Simulation summary

Formula & Space group & Functional & Real part of the dielectric function at 633 nm & Imaginary permittivity ε″ at 633 nm \\
\hline
AlFeSc & Imma & r²SCAN & -2.6 & 17 \\
Ca3PdAl3Ge2 & P-62m & r²SCAN & 12 & 17 \\